Calculations on BC8 tin with PET-MAD-S 1.6 (machine-learned potential) yield a volume of the unit cell of 515.1 Å³ and a number of atoms in the cell of 16.